Formula  Space group  Theory  Germanium 4p occupation number per atom  Mean energy of the filled germanium 4p states measured from the Fermi level [eV]
Fe2AlGe  Fm-3m  r²SCAN  2.9  -4.79